compound, space group, method, result
Co₂TiGa, #225, rev-vdW-DF2, unit cell volume (16 atoms) 194.6 Å³
orthorhombic tridymite (SiO2), C2221, rigid-ion Morse (force field), volume of the unit cell 364.9 Å³; number of atoms in the cell 24; volume per atom 15.20 Å³
ordered Hf₀.₅Ti₁.₅N, #99, DFT (PBEsol), unit cell volume (6 atoms) 76.70 Å³
CrB₂O₄, #14, r2SCAN+U, volume of the conventional unit cell (Z = 2) 151.6 Å³; volume per atom 10.83 Å³
PbSiCSn, #160, rev-vdW-DF2, unit cell volume (hexagonal axes) 500.9 Å³; number of atoms in the cell 24
CsGaSb₂, #136, r2SCAN+rVV10, unit cell volume (Z = 4) 573.9 Å³
AgScSe₂, #84, r2SCAN meta-GGA, unit cell volume 250.4 Å³; number of formula units Z 2
Ho₃Mg₃PdIn₂, #189, r2SCAN meta-GGA, volume of the unit cell (9 atoms) 213.8 Å³; volume per atom 23.76 Å³
AgGaSn, #129, r2SCAN meta-GGA, volume of the conventional unit cell (Z = 2) 124.8 Å³
rock-salt MgS, #225, r2SCAN+rVV10, cell volume V (Z = 4) 139.2 Å³
AgInS₂, #31, PET-OMAD-S (machine-learned potential), unit cell volume 193.4 Å³; number of atoms in the cell 8
Al₂B₃As₅, #160, DFT (PBEsol), "unit cell volume (hexagonal axes, Z = 3) 513.1 Å³"
NbW3S7Se, P3m1, GFN1-xTB (tight binding), volume of the conventional unit cell (12 atoms) 205.5 Å³
Fe₉Al₂Zn, #164, r2SCAN meta-GGA, volume of the unit cell (12 atoms) 145.0 Å³
WZnAl₂, #119, r2SCAN+rVV10, cell volume V 115.2 Å³; number of formula units Z 2
HfZr₃S₈, #121, r2SCAN meta-GGA, cell volume 501.6 Å³; number of formula units Z 2
Cs2NaNi2PtRhTe6, C2/m, r2SCAN+rVV10, unit cell volume 758.2 Å³; number of atoms in the cell 26; volume per atom 29.16 Å³
CuAu-ordered Ga₂PAs, -, DFT-LDA, unit cell volume 83.67 Å³; number of formula units Z 1
In₃Ga₂P₂As₃, #8, r2SCAN meta-GGA, volume of the conventional unit cell (20 atoms) 499.4 Å³
Sc2Ir3Ga, P-3m1, DFT (PBEsol), unit cell volume 183.0 Å³; number of formula units Z 2
WSiC₂, #122, DFT (PBEsol), volume of the conventional unit cell 185.2 Å³; number of formula units Z 4
Sc₂InAlN₄, #12, DFT (PBE), unit cell volume (16 atoms) 178.8 Å³
PtNi₂, #11, MACE-MPA-0 (machine-learned potential), unit cell volume (6 atoms) 76.32 Å³
B20 AuBe, -, DFT (PBEsol), cell volume (Z = 4) 101.0 Å³
Rb2CsRuF6, Fm-3m, DFT (PBEsol), conventional cell volume (40 atoms) 827.4 Å³
ordered Ba₀.₅Ca₀.₅Se₃, #38, DFT (PBEsol), conventional cell volume (16 atoms) 470.1 Å³
HgSe, #160, r2SCAN meta-GGA, conventional cell volume (hexagonal axes) 1065 Å³; number of formula units Z 18
WMoS₂Te₂, #6, PBE+D3(BJ), cell volume V (12 atoms) 255.5 Å³
Na₄Ho₃BiO₈, #166, r2SCAN meta-GGA, unit cell volume (hexagonal axes) 667.7 Å³; number of formula units Z 3
Rb₃CuO₂, #167, DFT (PBE), volume of the conventional unit cell (hexagonal axes) 883.8 Å³; number of formula units Z 6
Pb₂ZrSnO₆, #107, PET-OMAD-S (machine-learned potential), cell volume V 280.3 Å³; number of atoms in the cell 20
MgSrZnN₂, #107, r2SCAN meta-GGA, unit-cell volume 162.4 Å³; number of atoms in the cell 10